Simulation summary

HgMoO4 (P2/c) by HSE06 hybrid DFT => conventional cell volume (Z = 2) 157.9 Å³
As1 Ga4 P1 Sb2 (Pm, monoclinic) by r2SCAN meta-GGA => unit cell volume 199.5 Å³, number of formula units Z 1
TaMo2N3 (P-3m1) by PET-OMat-S (machine-learned potential) => unit cell volume (Z = 1) 62.60 Å³
CdIn2GeO6 (P-6m2) by GGA-PBEsol => cell volume 130.4 Å³, number of formula units Z 1
Cu4AlP2 (copper aluminum phosphide) (R-3m, rhombohedral) by r2SCAN+rVV10 => unit-cell volume (hexagonal axes, Z = 3) 294.8 Å³, volume per atom 14.04 Å³
MgZnO2 (Cm) by r2SCAN meta-GGA => unit-cell volume 189.1 Å³, number of atoms in the cell 16
dialuminum tritelluride (Al2Te3) (Cc, monoclinic) by r2SCAN meta-GGA => unit cell volume (40 atoms) 1307 Å³
alpha-AuO2F6 by rev-vdW-DF2 => cell volume V 116.8 Å³, number of atoms in the cell 9
eulytine-type bismuth orthogermanate by r2SCAN meta-GGA => volume of the conventional unit cell (Z = 4) 1172 Å³
MnPd2F6 (P-31m) by r2SCAN+U => volume of the conventional unit cell (Z = 1) 119.3 Å³, volume per atom 13.26 Å³
In2S (Pn-3m) by GGA-PBEsol => unit cell volume (6 atoms) 249.0 Å³
BaLaNi2O5 (barium lanthanum nickel oxide) (P4/mmm, tetragonal) by PBE+U => cell volume (Z = 1) 122.9 Å³
Cd2I3Br (Pm) by HSE06+D3 => unit cell volume 427.5 Å³, number of formula units Z 2
Ba2HgAs2 (barium mercury arsenide) (Pmma, orthorhombic) by r2SCAN+rVV10 => volume of the conventional unit cell (10 atoms) 326.8 Å³, volume per atom 32.68 Å³
NiMn2S4 (Fd-3m) by r2SCAN meta-GGA => conventional cell volume 943.6 Å³, number of atoms in the cell 56, volume per atom 16.85 Å³
Na2EuF6 (Amm2) by r2SCAN meta-GGA => volume of the unit cell 219.1 Å³, number of atoms in the cell 18